According to r²SCAN (on a learned potential's structures, which DFT didn't relax again where its forces were small, with any size correction from that potential's own relaxations), trigonal Gd$_3$N$_2$Se in P$\bar{3}$m1, #164 has a migration energy E$_m$ of Cu_i along the easiest route of 1.013 eV.

According to r²SCAN+U, orthorhombic CrAsO$_4$ in Cmmm, #65 has a bulk/shear modulus ratio of 1.75, a longitudinal acoustic velocity of 8.74 km/s, a shear wave velocity of 4.98 km/s, an average elastic wave velocity v$_m$ of 5.53 km/s, a Debye temperature θ$_D$ of 777 K and a lower limit of lattice thermal conductivity of 2.3 W m-1 K-1.

According to DFT-r2SCAN, a neutral Hf-on-Pd antisite (HfPd) (12-fold site) in rhombohedral Hf$_3$Pd$_4$ in R$\bar{3}$, #148 (supercell of 28 atoms, under hafnium-rich conditions) has a formation energy of 1.32 eV.

At the DFT-HSE06 level, holes in tetragonal TbRhSi$_3$ in I4mm, #107 shows a 900 K Seebeck coefficient when doped to 1e+18 carriers per cubic centimeter of 4 μV K⁻¹, a 900 K Seebeck coefficient when doped to 1e+19 carriers per cubic centimeter of 4 μV K⁻¹, a 900 K Seebeck coefficient when doped to 1e+20 carriers per cubic centimeter of 4 μV K⁻¹ and a 900 K Seebeck coefficient when doped to 1e+21 carriers per cubic centimeter of 3 μV K⁻¹.

At the DFT-r2SCAN level, rhombohedral CsTl$_2$AlF$_6$ in R$\bar{3}$m, #166 shows an Al 3p orbital occupancy per atom of 0.5, an Al 3p-band center vs. VBM (occupied states) of -3.78 eV, a F 2p orbital occupancy per atom of 5.7 and a F 2p-band center vs. VBM (occupied states) of -2.41 eV.

According to r²SCAN+rVV10, a-Sn$_{22.1}$In$_{9.6}$Al$_{3.9}$O$_{64.4}$ (remark: a learned potential made the glass) has a site-averaged Al Born charge of 2.98 e, a site-averaged In Born charge of 3.35 e, a site-averaged O Born charge of -2.07 e and a site-averaged Sn Born charge of 4.05 e.

According to DFT-r2SCAN, YAB (YAl3(BO3)4) in R32 has an RMS displacement per Cartesian direction of B atoms at 0 K of 4.9 pm, an RMS displacement per Cartesian direction of B atoms at 300 K of 6.3 pm, an RMS displacement per Cartesian direction of O atoms at 0 K of 5.2 pm, an RMS displacement per Cartesian direction of O atoms at 300 K of 7.1 pm, an RMS displacement per Cartesian direction of Al atoms at 0 K of 4.2 pm and an RMS displacement per Cartesian direction of Al atoms at 300 K of 5.8 pm.

According to r²SCAN+rVV10, the (010) surface of orthorhombic Mg$_2$SnSe$_4$ in Pnma, #62 (terminated by a half layer of MgSe$_2$, with MgSnSe$_2$ beneath) has an E$_{SS}$ − E$_V$ (filled surface states) of 0.59 eV and a direction-averaged surface stress (tensile positive) of -0.2 N/m.

According to DFT-r2SCAN, monoclinic NiCuZn$_4$ in C2/m, #12 has a g(E$_F$) of 0.27 per eV per atom.

At the DFT-r2SCAN level, Mn5Si3O12 in Ia-3d (remark: in the listed cell's axes, as a mean over any domains of the calculated C2/c structure) shows a single-crystal elastic constant C11 of 233 GPa, a single-crystal elastic constant C12 of 114 GPa, a single-crystal elastic constant C13 of 114 GPa, a single-crystal elastic constant C33 of 233 GPa, a single-crystal elastic constant C44 of 55.1 GPa and a single-crystal elastic constant C66 of 55.1 GPa.

According to DFT-HSE06, DyPaN2Se in I4mm (remark: 4f levels left out) has a calculated smallest direct gap of 2.64 eV, a calculated fundamental gap including spin–orbit effects of 2.31 eV and a calculated minimum vertical band gap in the presence of SOC of 2.40 eV.

According to r²SCAN shifted to the HSE06 gap, monoclinic Bi$_3$ScMo$_2$O$_{12}$ in C2/c, #15 has a static refractive index n(0) of 2.27, a high-frequency dielectric constant ε$_∞$ of 5.14, an optical constant n at 589 nm of 2.35, a birefringence Δn at long wavelengths of 0.063, a 589 nm birefringence of 0.078 and an Abbe coefficient of 20.